{"compound": "Nb₂NiTe₄", "space_group": "P3̄m1", "method": "r²SCAN+rVV10", "volume of the unit cell [Å³]": 162.5, "number of formula units Z": 1}
{"compound": "Cs₂SrS₂O₈", "space_group": "R3̄m", "method": "r2SCAN", "volume of the unit cell (hexagonal axes, 39 atoms) [Å³]": 650.2}
{"compound": "NaI₃Br₃", "space_group": "Cm", "method": "r²SCAN+rVV10", "volume of the unit cell (28 atoms) [Å³]": 996.2}
{"compound": "K₂NiP₂", "space_group": "Cmcm", "method": "r2SCAN", "volume of the unit cell (Z = 4) [Å³]": 487.2}
{"compound": "Ag₂PbHfO₄", "space_group": "P6̄m2", "method": "PBEsol", "volume of the unit cell (Z = 1) [Å³]": 130.0}
{"compound": "GdIr₆SnB₂", "space_group": "P4/mmm", "method": "PBE", "volume of the unit cell (Z = 1) [Å³]": 149.4}
{"compound": "BaCuZnAs₂", "space_group": "I4̄m2", "method": "PBEsol", "volume of the unit cell [Å³]": 208.6, "number of formula units Z": 2}
{"compound": "C₄H₆O₂S₂", "space_group": "P1̄", "method": "r²SCAN+rVV10", "volume of the unit cell (Z = 2) [Å³]": 289.0}
{"compound": "Co₃Pt₃Ni", "space_group": "R3m", "method": "r2SCAN", "volume of the unit cell (hexagonal axes) [Å³]": 274.1, "number of atoms in the cell": 21, "volume per atom [Å³]": 13.05}
{"compound": "Fe2CuAl", "space_group": "Pmmm", "method": "MACE-MPA-0 (machine-learned potential)", "volume of the unit cell [Å³]": 48.70, "number of formula units Z": 1}
{"compound": "CoPt8", "space_group": "I4/mmm", "method": "PET-OMat-S (machine-learned potential)", "volume of the unit cell [Å³]": 273.5, "number of atoms in the cell": 18}
{"compound": "NiZnBi", "space_group": "F4̄3m", "method": "r2SCAN", "volume of the unit cell [Å³]": 223.0, "number of formula units Z": 4, "volume per atom [Å³]": 18.58}
{"compound": "Cu₃RhAl₄", "space_group": "Im3̄m", "method": "HISS", "volume of the unit cell (16 atoms) [Å³]": 208.8, "volume per atom [Å³]": 13.05}
{"compound": "Cd₂BeTe₂I₂", "space_group": "C2", "method": "r²SCAN+rVV10", "volume of the unit cell (14 atoms) [Å³]": 459.5}
{"compound": "CuInHfTe3", "space_group": "P21/m", "method": "r²SCAN+rVV10", "volume of the unit cell (12 atoms) [Å³]": 336.6, "volume per atom [Å³]": 28.05}
{"compound": "TaHf₂Si₃C₆", "space_group": "P3m1", "method": "PBEsol", "volume of the unit cell [Å³]": 151.7, "number of atoms in the cell": 12}